First-principles data

According to r²SCAN+rVV10, HfTaNi2Ge4 (P4mm, #99) (remark: doubtful: it includes the strain energy of another functional's geometry) has a ΔEf of -0.41 eV/atom.